According to HSE06 + SOC, p-type transport in half-Heusler TiIrSb has a Seebeck coefficient at 300 K and a carrier concentration of 1e+18 cm⁻³ of 566 μV K⁻¹, a Seebeck coefficient at 300 K and a carrier concentration of 1e+19 cm⁻³ of 369 μV K⁻¹, a Seebeck coefficient at 300 K and a carrier concentration of 1e+20 cm⁻³ of 185 μV K⁻¹ and a Seebeck coefficient at 300 K and a carrier concentration of 1e+21 cm⁻³ of 66 μV K⁻¹.